r2SCAN+rVV10 predicts that Ag6SeCl12 [R-3] has a volume of the unit cell (hexagonal axes) of 1314 Å³, a number of atoms in the cell of 57 and a volume per atom of 23.05 Å³. MACE-MPA-0+D3(BJ) (machine-learned potential) predicts that ordered Hf0.25Zr0.75O2 [Cmmm] has a volume of the unit cell (24 atoms) of 312.0 Å³ and a volume per atom of 13.00 Å³. DFT (PBEsol) gives Ti2CuAg [P4/mmm] a volume of the unit cell of 60.05 Å³ and a number of atoms in the cell of 4. DFT (PBE) predicts that Lu4CoGa6Al6 [Im-3m] has a volume of the unit cell of 608.6 Å³, a number of atoms in the cell of 34 and a volume per atom of 17.90 Å³. DFT-LDA gives SrCd2Ga2 [I4/mmm] a volume of the unit cell (Z = 2) of 217.1 Å³. MACE-MPA-0 (machine-learned potential) gives CaAu2As2 [I4/mmm] (remark: doubtful: it relaxed to a cell whose proportions differ from the given one's by over 8%) a volume of the unit cell (Z = 2) of 219.2 Å³ and a volume per atom of 21.92 Å³. r2SCAN meta-GGA gives Ca2Y4Pt5Au [I4/mmm] a volume of the unit cell of 516.8 Å³ and a number of atoms in the cell of 24. r2SCAN meta-GGA predicts that TlSrF3 [R3c] has a volume of the unit cell (hexagonal axes) of 603.0 Å³ and a number of atoms in the cell of 30. HSEsol predicts that Sc4RuCu2Zn [R-3m] has a volume of the unit cell (hexagonal axes) of 405.8 Å³ and a number of atoms in the cell of 24. optB86b-vdW predicts that iron germanide [Pm-3m] has a volume of the unit cell of 24.16 Å³, a number of formula units Z of 1 and a volume per atom of 12.08 Å³. r2SCAN+D3(BJ)-ATM gives Zr3O [R-3c] a volume of the unit cell (hexagonal axes) of 427.8 Å³ and a number of formula units Z of 6. HSE06 hybrid DFT gives Ba2IrO4 [I4/mmm] a volume of the unit cell (14 atoms) of 212.1 Å³. r2SCAN meta-GGA predicts that cubic lead scandium niobate [Fm-3m] has a volume of the unit cell (Z = 4) of 539.5 Å³ and a volume per atom of 13.49 Å³. r2SCAN meta-GGA gives La2Al3Sn [Pmm2] a volume of the unit cell of 157.7 Å³, a number of atoms in the cell of 6 and a volume per atom of 26.28 Å³. r2SCAN meta-GGA predicts that YFeCo [Imma] has a volume of the unit cell (12 atoms) of 193.0 Å³. DFT (PBEsol) gives Ta4GaAlC2 [P-6m2] a volume of the unit cell of 112.3 Å³, a number of atoms in the cell of 8 and a volume per atom of 14.04 Å³. r2SCAN+rVV10 predicts that CsRh4ZnAs3 [P4/mmm] has a volume of the unit cell (9 atoms) of 172.1 Å³ and a volume per atom of 19.12 Å³. MACE-MPA-0 (machine-learned potential) gives Ga3AlP3N [Pmm2] a volume of the unit cell (8 atoms) of 143.1 Å³. r2SCAN meta-GGA predicts that La2Ni2In [P4/mbm] has a volume of the unit cell of 225.4 Å³ and a number of atoms in the cell of 10. DFT (PBEsol) gives La4Ru [I41/amd] a volume of the unit cell (Z = 4) of 646.2 Å³ and a volume per atom of 32.31 Å³. r2SCAN meta-GGA predicts that ScGa3N4 [Pmc21] has a volume of the unit cell of 193.1 Å³ and a number of formula units Z of 2. SevenNet-0 (machine-learned potential) predicts that Ca3GeP [Pm-3m] has a volume of the unit cell (Z = 1) of 155.9 Å³ and a volume per atom of 31.19 Å³. DFT (PBEsol) gives CsK2RbAu2P2 [Pm] a volume of the unit cell (8 atoms) of 238.4 Å³. DFT (PBEsol) predicts that KClF2 [C2/m] has a volume of the unit cell of 177.4 Å³, a number of formula units Z of 2 and a volume per atom of 22.17 Å³. Stillinger-Weber (force field) predicts that Cd5STe4 [Cm] has a volume of the unit cell of 639.9 Å³ and a number of atoms in the cell of 20. SevenNet-l3i5 (machine-learned potential) gives AuSbO2 [P4mm] a volume of the unit cell of 59.50 Å³, a number of formula units Z of 1 and a volume per atom of 14.87 Å³. PBE+U gives double perovskite barium iron molybdate [Fm-3m] a volume of the unit cell (Z = 4) of 537.6 Å³. r2SCANh gives Mg3Zn2As2Te2 [P-4m2] a volume of the unit cell of 236.1 Å³, a number of atoms in the cell of 9 and a volume per atom of 26.23 Å³. MACE-MPA-0 (machine-learned potential) gives Ti2ZnSi [Pmmm] a volume of the unit cell (Z = 1) of 59.29 Å³. PET-MAD-S 1.6 (machine-learned potential) gives Sc3Zn2Al [P-3m1] a volume of the unit cell (6 atoms) of 112.9 Å³. HISS predicts that B4AlPSb4 [R3m] has a volume of the unit cell (hexagonal axes) of 547.2 Å³ and a number of formula units Z of 3. PET-MAD-S 1.6 (machine-learned potential) predicts that Ti6ZnSn [P4/mmm] has a volume of the unit cell (8 atoms) of 136.5 Å³.